First-principles data

[revPBE+D3] C15 HfCo2 in Fd-3m, no. 227: magnetic moment = 1.01 μB/formula unit
[r2SCAN+rVV10] Y5GeTe5 in C2/m: net magnetic moment = 0.00 μB/formula unit
[r2SCANh] stillwellite-type PbBPO5: total spin moment = 0.00 μB per formula unit
[r2SCAN+U] SrMo3O6(PO4)2 in P21/m: net magnetic moment per f.u. = 0.00 μ_B
[r2SCAN] Re9Al8Si10 in Pmm2, no. 25: magnetic moment = 0.00 μB per formula unit
[r2SCAN] NaMnP in P4/nmm, no. 129: total magnetic moment = 0.00 μB per formula unit
[PBE] SnFeH2 in Cmmm, no. 65 (remark: another spin order may be lower): net magnetic moment = 2.05 μB/formula unit
[PBEsol+SOC] Hf3Ta2CrN6 in P3m1, no. 156 (remark: another spin order may be lower): magnetic moment = 2.19 μB per formula unit
[HSE06] Na2CuFeO4 in P2/m, no. 10 (remark: the magnetic order is undecided): magnetic moment per formula unit = 0.00 μB
[AM05] Ta3Mn5Co3Zn in P3m1, no. 156 (remark: another spin order may be lower): total spin moment = 0.87 μB per formula unit
[r2SCAN] CoAuSe4 in P2/m, no. 10: total magnetic moment = 0.00 μB/formula unit
[r2SCAN] MgCoGa2 in P21/c, no. 14 (remark: the magnetic order is undecided): magnetic moment = 0.00 μB/formula unit
[r2SCAN] NiCu2Sn4 in C2/m: net magnetic moment = 0.00 μB per formula unit
[r2SCAN+rVV10] SnI2F2 in I4/mmm, no. 139: total magnetic moment = 0.00 μB per formula unit
[PBEsol] Fe2GeSi in Pmn21, no. 31 (remark: another spin order may be lower): total spin moment = 2.58 μB/formula unit
[r2SCAN+U] CuTiO3 in Imm2, no. 44: net magnetic moment per f.u. = 0.00 μ_B